DFT results

SrIrGe3 (space group I4mm, #107) by r²SCAN → lattice constant a 4.477 Å, c-axis lattice parameter 10.10 Å, D_calc 8.164 g cm⁻³, average nearest-neighbor distance 2.608 Å, shortest nearest-neighbor distance 2.403 Å
Sc4CoGe8 (space group Pmm2, #25) by r²SCAN → cell volume per atom 17.7 A^3/atom
K2SmYS4 (space group P2/m, #10) by HSE (remark: 4f levels left out) → calculated minimum direct energy gap 3.20 eV
Bi2O2Se (space group Immm, #71), same cell size and shape as Bi2O2S by HSE → calculated bandgap 1.03 eV
BaNbNO2 (space group P4mm, #99) by GGA-PBEsol → cell volume per atom 14.1 A^3/atom
CuHg2GaS4 (space group I-4), electrons by HSE06 + spin-orbit coupling → absolute Seebeck coefficient S(T = 300 K) at doping level N = 1e+18 cm⁻³ -223 uV/K, absolute Seebeck coefficient S(T = 300 K) at doping level N = 1e+19 cm⁻³ -78 uV/K, absolute Seebeck coefficient S(T = 300 K) at doping level N = 1e+20 cm⁻³ -23 uV/K
PbZrO3 (001) (Pbam) grown on Ga4GeO8 (001) (C2/m) by r2SCAN+rVV10 → work of separation per unit area 2.14 J/m^2, minimum interfacial distance 1.95 Å, interface dipole potential step ΔV -2.65 eV
SmAsS (space group Pnma, #62) by GGA-PBEsol → Hubbard-I f-to-conduction-band excitation energy 6.5 eV
Zn2GeSiN4 (space group I-4), Ni on Zn's site, site 2c at 0 0.5 0.25 by r2SCAN with HSE06 band edges → emission FWHM at 300 K for electron capture in charge state +1 0.44 eV
Rb2AgU3S8 (space group Cm, #8) by r2SCAN+rVV10 → total m_s (with SOC) 4.68 μB per formula unit
BiIn2TaO8 (space group Cmmm, #65), T = 300 K by r²SCAN → lattice component of thermal conductivity (κ_l) 12 W/m-K, isotope-pure lattice thermal conductivity (LTC) 12 W/m-K, lattice thermal conductivity at a grain size of 100 nm 7.9 W/m-K, lattice contribution to the thermal diffusivity 4.7 mm²/s, C_V per unit volume 2.53 MJ/(m³ K), C_v-weighted anharmonic phonon linewidth as % of frequency 2.1
FeCo3 (space group Fm-3m, #225) by r²SCAN → unscreened intraband plasma energy 8.14 eV, α_s (opaque sample) 32 %, fraction of daylight transmitted by a 10-nm-thick film 24 %, mean interband ε″ (800–2500 nm) 9.2